Computed values

Na2Cu2F7 in Imma | r2SCAN | total magnetic moment per formula unit 0.00 μB
CrZrN2 in P4/mmm | r2SCAN (remark: another spin order may be lower) | total magnetic moment per formula unit 3.09 μB